Calculated properties

La₂AgSi in Fm3̄m; r2SCAN+rVV10; unit cell volume (Z = 4): 421.1 Å³
Ag₂TeI₄ in I4/m; MACE-MPA-0 (machine-learned potential); volume of the unit cell: 564.3 Å³; number of formula units Z: 2
PbZn₄S₄Te in R3m; LDA; cell volume (hexagonal axes, Z = 3): 676.5 Å³; volume per atom: 22.55 Å³
ZrSnTe₄ in Cmc2₁; PET-OMat-S+D3(BJ) (machine-learned potential); unit-cell volume: 725.2 Å³; number of atoms in the cell: 24
ordered Ga₀.₅Al₀.₅P in Pmc2₁; GFN1-xTB (tight binding); cell volume V (8 atoms): 175.4 Å³
Ta₂Rh in I4/mcm; PBEsol; conventional cell volume (12 atoms): 200.5 Å³; volume per atom: 16.71 Å³
GdAl2Si2 in P-3m1; SevenNet-l3i5 (machine-learned potential); cell volume V: 101.8 Å³; number of atoms in the cell: 5
ordered Si₀.₅Ge₀.₅ in P3m1; LDA; unit cell volume: 164.6 Å³; number of atoms in the cell: 8